Simulation summary

| formula | symmetry | functional | unit cell volume [Å³] | number of formula units Z |
|---|---|---|---|---|
| tetragonal IrCuAu2Be2 | P4/mmm | r²SCAN | 76.50 | 1 |